{"formula": "PtPdNa2H6", "sg": "No. 225", "xc": "HSE", "unit cell volume [Å³]": 380.4, "number of formula units Z": 4}
{"formula": "ZnTiNiO4", "sg": "Imma", "xc": "GGA-PBE", "cell volume [Å³]": 303.2, "number of atoms in the cell": 28, "volume per atom [Å³]": 10.83}
{"formula": "willemite-II Si3N4", "xc": "r²SCAN", "unit cell volume [Å³]": 267.4, "number of formula units Z": 4}
{"formula": "ordered FeSbSe0.75S0.25", "sg": "No. 1", "xc": "r²SCAN", "volume of the unit cell (12 atoms) [Å³]": 211.0, "volume per atom [Å³]": 17.59}
{"formula": "CrLi2N2", "sg": "No. 137", "xc": "r²SCAN", "unit cell volume [Å³]": 94.10, "number of atoms in the cell": 10}
{"formula": "Zr2PbBaS6", "sg": "No. 123", "xc": "GGA-PBEsol", "unit cell volume [Å³]": 244.0, "number of formula units Z": 1}
{"formula": "Al4Pd", "sg": "No. 68", "xc": "GGA-PBEsol", "unit-cell volume (20 atoms) [Å³]": 344.2}
{"formula": "sulvanite-type TaCu3Se4", "xc": "r²SCAN", "cell volume V (8 atoms) [Å³]": 182.3}
{"formula": "Pb4Mg2S5Se", "sg": "No. 25", "xc": "vdW-DF", "unit cell volume [Å³]": 316.0, "number of formula units Z": 1}
{"formula": "Ho2Pt2O7", "sg": "Fd-3m", "xc": "r²SCAN", "unit cell volume (Z = 8) [Å³]": 1046}
{"formula": "WMgSrBaO6", "sg": "No. 216", "xc": "r²SCAN", "unit cell volume (Z = 4) [Å³]": 517.1, "volume per atom [Å³]": 12.93}
{"formula": "Al2Sr3P4", "sg": "No. 15", "xc": "r²SCAN", "cell volume [Å³]": 897.8, "number of atoms in the cell": 36, "volume per atom [Å³]": 24.94}
{"formula": "Zr3MoN6", "sg": "Pmn21", "xc": "r²SCAN", "cell volume [Å³]": 215.6, "number of atoms in the cell": 20}
{"formula": "In2ZnRh2", "sg": "No. 127", "xc": "r²SCAN", "volume of the unit cell (Z = 2) [Å³]": 172.0, "volume per atom [Å³]": 17.20}
{"formula": "CoPd", "sg": "Pmmm", "xc": "MEAM (force field)", "remark": "doubtful: it relaxed to a cell whose proportions differ from the given one's by over 8%", "unit cell volume (Z = 3) [Å³]": 78.17, "volume per atom [Å³]": 13.03}
{"formula": "AcYO2Te", "sg": "No. 63", "xc": "HSE", "volume of the unit cell [Å³]": 440.2, "number of atoms in the cell": 20}
{"formula": "SnZnSiO5", "sg": "No. 58", "xc": "r2SCAN+rVV10", "volume of the unit cell [Å³]": 410.6, "number of atoms in the cell": 32}
{"formula": "zinc-blende AlAs", "sg": "No. 216", "xc": "PET-OMat-S (machine-learned potential)", "conventional cell volume [Å³]": 188.4, "number of formula units Z": 4}
{"formula": "ω-Ti", "xc": "r²SCAN", "cell volume [Å³]": 51.45, "number of atoms in the cell": 3}
{"formula": "ordered MgSe0.5S0.5", "sg": "No. 166", "xc": "r2SCAN+rVV10", "unit cell volume (hexagonal axes, 12 atoms) [Å³]": 226.3, "volume per atom [Å³]": 18.86}
{"formula": "Lu2ON", "sg": "No. 166", "xc": "r²SCAN", "unit cell volume (hexagonal axes) [Å³]": 155.3, "number of formula units Z": 3}
{"formula": "Mo7O43P12", "sg": "No. 8", "xc": "r²SCAN", "cell volume [Å³]": 1685, "number of atoms in the cell": 124}
{"formula": "Pb2K2S3", "sg": "No. 13", "xc": "r²SCAN", "unit cell volume (Z = 2) [Å³]": 470.0}
{"formula": "Pb2SSeTe2", "sg": "No. 12", "xc": "SevenNet-0 (machine-learned potential)", "unit cell volume [Å³]": 904.6, "number of formula units Z": 4}